Calculated properties

La2C (R-3m)
functional: r2SCAN+rVV10
unit-cell volume (hexagonal axes): 248.8 Å³
number of atoms in the cell: 9
volume per atom: 27.65 Å³

Cd3Hg9S10Se2 (Pm)
functional: PET-OMAD-S (machine-learned potential)
unit-cell volume: 617.1 Å³
number of formula units Z: 1

Sn2ZnMg3O8 (No. 166)
functional: PET-OMat-S (machine-learned potential)
unit-cell volume (hexagonal axes): 493.0 Å³
number of formula units Z: 3

PdTiGeSi (No. 31)
functional: r2SCAN
unit-cell volume: 128.2 Å³
number of formula units Z: 2
volume per atom: 16.02 Å³

Sr2(O2)F2 (C2/m)
functional: r2SCAN
unit-cell volume: 186.1 Å³
number of atoms in the cell: 12
volume per atom: 15.51 Å³

AlNiZr (No. 194)
functional: r2SCAN+rVV10
unit-cell volume (Z = 2): 93.93 Å³
volume per atom: 15.65 Å³

FeMg12Li3O16 (No. 229)
functional: r2SCAN+U
unit-cell volume (64 atoms): 583.7 Å³

InZn2AgTe4 (No. 121)
functional: HSE06
unit-cell volume (16 atoms): 504.2 Å³